Simulation summary

EAM (force field) run on CoPt₂Ni₈ (C2/m, monoclinic), (010)-plane biaxial strain: -1% finished: strain energy = 1.396 meV/atom, average of the two in-plane principal stresses (tension taken as positive) = -2.012 GPa
r2SCAN+D3(BJ)-ATM run on Cd₃Zn₂S₄Se (R3m, rhombohedral), -1.5% [11-20] uniaxial strain finished: strain energy = 0.979 meV/atom, tension-positive uniaxial stress = -0.903 GPa
DFT (r2SCAN) run on Ga₂Al₄AsBi₅ (P3m1, trigonal), +2% (11-20) biaxial strain, out-of-plane dimension fixed finished: strain energy = 7.952 meV/atom, average of the two in-plane principal stresses (tension taken as positive) = 2.078 GPa
PET-OMat-S (machine-learned potential) run on CeLi₂In (P4/mmm, tetragonal), +3% shear, axes [001] and [100] finished: strain energy = 1.947 meV/atom, shear stress τ = 0.925 GPa
PET-OMat-S (machine-learned potential) run on cadmium cyanamide (CdCN₂) (R-3m, rhombohedral), +3% shear, axes [0001] and [11-20] finished: strain energy = 0.696 meV/atom, shear stress τ = 0.515 GPa
PET-OMat-S (machine-learned potential) run on Mg₃ZnPb₂S₄Se₂ (P1, triclinic), +1.5% (001) biaxial strain, out-of-plane dimension fixed finished: strain energy = 3.511 meV/atom, average of the two in-plane principal stresses (tension taken as positive) = 1.350 GPa
DFT (PBEsol) run on TiSiC₂ (P6₃mc, hexagonal), (10-10)-plane biaxial strain: -3% finished: strain energy = 22.05 meV/atom, average of the two in-plane principal stresses (tension taken as positive) = -10.18 GPa
PET-MAD-S 1.6 (machine-learned potential) run on Bi2Se3 (P31c), +2% biaxial strain in the (10-10) plane, other dimensions held finished: strain energy = 3.558 meV/atom, average of the two in-plane principal stresses (tension taken as positive) = 0.830 GPa